First-principles data

Mn3CdSe4 in P3m1
functional: optB86b-vdW+U
remark: another spin order may be lower
magnetic moment per formula unit: 15.00 μB